According to r2SCAN+rVV10, amorphous Sb-Te (46 at.% Te, balance Sb) (remark: a learned potential made the glass) has a specific heat capacity in the harmonic approximation at 100 K of 0.170 J/(g K), a specific heat capacity in the harmonic approximation at 150 K of 0.185 J/(g K), a specific heat capacity in the harmonic approximation at 200 K of 0.192 J/(g K), a specific heat capacity in the harmonic approximation at 250 K of 0.195 J/(g K), a specific heat capacity in the harmonic approximation at 300 K of 0.196 J/(g K) and a specific heat capacity in the harmonic approximation at 400 K of 0.198 J/(g K).
At the r2SCAN meta-GGA level, Li<sub>3</sub>PdPu<sub>2</sub>Se<sub>6</sub> [No. 12] shows a N(E<sub>F</sub>) of 0.13 per eV per atom.
At the r2SCAN meta-GGA level, CaAu<sub>2</sub>InGa [No. 129] shows a colour parameter L* of 89, a CIELAB a* of -4, a CIE b* of 11 and a chroma C* of 12.
At the r2SCAN meta-GGA level, Fe<sub>2</sub>CuZn [No. 35] shows a bulk modulus of 148 GPa.
According to r2SCAN meta-GGA, the (001) face of Pr<sub>2</sub>BiO<sub>2</sub> [No. 139] (top layer half a layer of Bi, then Pr) has a WF of 5.27 eV.
At the r2SCAN meta-GGA level, MgIr<sub>2</sub>Si<sub>2</sub> [No. 139] shows an average QTAIM charge of Mg of 1.61 e, an average QTAIM charge of Ir of -2.64 e and an average QTAIM charge of Si of 1.84 e.
According to N12, ZrMoVN<sub>3</sub> [No. 44] has an average DOS within approximately ±0.2 eV of the Fermi level of 0.641 states/eV per atom.
At the r2SCAN meta-GGA level, Ti<sub>3</sub>N [No. 148] shows a net magnetization of 0.00 μB/atom.
At the HSE06 hybrid DFT level, Ta<sub>7</sub>GeCo<sub>4</sub> [No. 71] (close dopant pair) (remark: doubtful: the average over energy may be far from the value at the Fermi level itself, and can even change the other way) shows an average DOS within approximately ±0.4 eV of the Fermi level of 0.605 states/eV per atom.
According to r2SCAN+rVV10, C14H12Br2O6Zn [C2/c] has an absolute value of eQV_zz/h at the bromine nucleus of 547 MHz and a frequency of the uppermost Br NQR line of 274 MHz.
At the r2SCAN+D3(BJ) level, SiP [No. 194] shows a formation energy per atom of 0.11 eV per atom. Experiment gives SiP (Cmc21) a formation enthalpy of -62 kJ/mol (298 K, relative to white phosphorus).
At the r2SCAN meta-GGA level, YWN<sub>3</sub> [No. 161] shows an E<sub>hull</sub> of 46 meV atom⁻¹, a cohesive energy of 6.47 eV per atom, a density ρ of 8.55 g/cc and a formation enthalpy with spin-orbit coupling of -1.166 eV per atom.